RbTlAgF₃ in P2₁/m by r2SCAN meta-GGA → calculated least direct gap 2.31 eV, calculated band gap with spin-orbit coupling 1.66 eV
1:2 ordered perovskite Ba₃ZnTa₂O₉, conduction electrons by r2SCAN with spin–orbit coupling → Seebeck coefficient at 900 K (doping 1e+18 per cm³) -727 μV/K, Seebeck coefficient at 900 K (doping 1e+19 per cm³) -530 μV/K, Seebeck coefficient at 900 K (doping 1e+20 per cm³) -338 μV/K, Seebeck coefficient at 900 K (doping 1e+21 per cm³) -175 μV/K
Cu₃AsS₄ in P-43m by r2SCAN with spin–orbit coupling (remark: The undoped crystal's own electrons and holes change the coefficient by 10 μV/K or more up to 10²¹ per cm³ at 300 K, up to 10²¹ at 600 K and up to 10²¹ at 900 K, and the second set's often at heavier doping and lower temperature too. Those values hang on the overlap, and on giving electrons and holes the same relaxation time. r2SCAN can close a real gap. HSE06 gives these bands no gap) → undoped conductivity over relaxation time (300 K) 91 ×10¹⁸ per Ω m s, undoped conductivity over relaxation time (600 K) 92 ×10¹⁸ per Ω m s, undoped conductivity over relaxation time (900 K) 94 ×10¹⁸ per Ω m s
Fe₆GaAl in Cmmm by r2SCAN meta-GGA → states at the Fermi level per eV per atom of its element (Fe 3d) 0.39, states at the Fermi level per eV per atom of its element (Ga 4s) 0.027, states at the Fermi level per eV per atom of its element (Ga 4p) 0.28, states at the Fermi level per eV per atom of its element (Al 3p) 0.28
Rh2AuZn3 in Cmmm by SevenNet-l3i5 (machine-learned potential) → lowest optical phonon at the zone centre (negative if imaginary) 73.88 cm⁻¹
Ni₂ZnGa in P4/mmm by r2SCAN meta-GGA → nearest neighbours (Ni–Ga) 2.46 Å, nearest neighbours (Ni–Zn) 2.50 Å
K₂Li₂IrO₄ in C2/m by HSE06 hybrid DFT → calculated band gap 1.5 eV
C₂₃H₁₆ in P-1 by r2SCAN+rVV10 → mean Bader charge (C) -0.03 e, mean Bader charge (H) 0.04 e
Sr2MgPd3Al4 in P-4m2 by r2SCAN meta-GGA → unscreened plasma energy of free electrons 5.07 eV, least unscreened plasma energy over polarisations 3.68 eV, lowest plasmon 12.63 eV, plasmonic quality −ε1/ε2 at 633 nm 1.6, sunlight absorbed by an opaque piece 26 %, daylight through a 10 nm film 45 %
In₆AlSb₇ in R3m, under uniaxial strain of -1.5% in the [1-100] direction by r2SCAN meta-GGA → volume 34 Å³ per atom
Fr₂Tl₃Sb in C2/c by r2SCAN meta-GGA → resistivity times mean free path along worst axis 504 ×10⁻¹⁶ Ω m²
Tl2ZrBr4Cl2 in C2/m by r2SCAN+rVV10 → mean Bader charge (Tl) 0.76 e, mean Bader charge (Zr) 2.33 e, mean Bader charge (Br) -0.63 e, mean Bader charge (Cl) -0.68 e